Simulation summary

## YVO₈Se₂ (Aem2), valence-band holes
r2SCAN + spin-orbit coupling results
maximum power factor divided by relaxation time at 300 K: 5.9 ×10¹⁰ W/(m K² s)
maximum power factor divided by relaxation time at 600 K: 11 ×10¹⁰ W/(m K² s)
maximum power factor divided by relaxation time at 900 K: 16 ×10¹⁰ W/(m K² s)

## TiS₃ (Cmcm), valence-band holes
HSE06 + spin-orbit coupling results
(S²σ/τ)_max at T = 300 K subject to abs(S) ≥ 100 μV/K: 4.7 ×10¹⁰ W/(m K² s)
(S²σ/τ)_max at T = 600 K subject to abs(S) ≥ 100 μV/K: 13 ×10¹⁰ W/(m K² s)

## Ag3SeO3F3 (R3), electrons
HSE06 + spin-orbit coupling results
maximum power factor divided by relaxation time at 300 K: 2.5 ×10¹⁰ W/(m K² s)
maximum power factor divided by relaxation time at 600 K: 7.1 ×10¹⁰ W/(m K² s)
maximum power factor divided by relaxation time at 900 K: 13 ×10¹⁰ W/(m K² s)

## ScBiO₄ (P2/c), valence-band holes
r2SCAN + spin-orbit coupling results
maximum power factor divided by relaxation time at 300 K: 20 ×10¹⁰ W/(m K² s)
maximum power factor divided by relaxation time at 600 K: 32 ×10¹⁰ W/(m K² s)
maximum power factor divided by relaxation time at 900 K: 35 ×10¹⁰ W/(m K² s)

## SrBa₂S₃ (P-3m1), free carriers (electrons)
HSE06 + spin-orbit coupling results
maximum power factor divided by relaxation time at 300 K: 10 ×10¹⁰ W/(m K² s)
maximum power factor divided by relaxation time at 600 K: 29 ×10¹⁰ W/(m K² s)
maximum power factor divided by relaxation time at 900 K: 50 ×10¹⁰ W/(m K² s)

## WSr₂O₅ (C2/c), free carriers (electrons)
r2SCAN + spin-orbit coupling results
maximum power factor divided by relaxation time at 300 K: 8.3 ×10¹⁰ W/(m K² s)
maximum power factor divided by relaxation time at 600 K: 21 ×10¹⁰ W/(m K² s)
maximum power factor divided by relaxation time at 900 K: 32 ×10¹⁰ W/(m K² s)

## ZnCaSrAs₂ (Cmc2₁), valence-band holes
HSE06 + spin-orbit coupling results
maximum power factor divided by relaxation time at 300 K: 4.1 ×10¹⁰ W/(m K² s)
maximum power factor divided by relaxation time at 600 K: 14 ×10¹⁰ W/(m K² s)
maximum power factor divided by relaxation time at 900 K: 27 ×10¹⁰ W/(m K² s)

## HfGa2 (I41/amd), holes
r2SCAN + spin-orbit coupling results
remark: The undoped crystal's own electrons and holes change the coefficient by 10 μV/K or more up to 10²¹ per cm³ at 300 K, up to 10²¹ at 600 K and up to 10²¹ at 900 K, and the second set's often at heavier doping and lower temperature too. Those values hang on the overlap, and on giving electrons and holes the same relaxation time. HSE06 gives these bands no gap
maximum power factor divided by relaxation time at 900 K: 4.9 ×10¹⁰ W/(m K² s)